## CaMn4Ge6 (I-42m)
r²SCAN results
remark: other calculations of this phase find no net moment
net magnetic moment: 8.31 μB/formula unit

## monoclinic Ba-Au-In compound Ba6Au3In (P21/m)
r²SCAN results
net magnetisation per formula unit: 0.00 μB

## tetragonal C8H8Cl2CoN4 (I4122)
r2SCAN+rVV10 results
total spin moment: 0.00 μB/formula unit

## tetragonal B2AsP (I-42d)
r²SCAN results
magnetic moment per formula unit: 0.00 μB

## Ti2CrS2Se4 (P3m1)
rev-vdW-DF2 results
remark: another spin order may be lower
magnetic moment: 2.17 μB/formula unit

## tetragonal AgThPO (P4/nmm)
r²SCAN results
total magnetic moment per formula unit: 0.00 μB

## rhombohedral Cs-Th-Au compound CsThAu4 (R3m)
r²SCAN results
net moment per formula unit: 0.00 μB

## orthorhombic lithium strontium antimonide LiSrSb (Pnma)
r²SCAN results
net moment: 0.00 μB/formula unit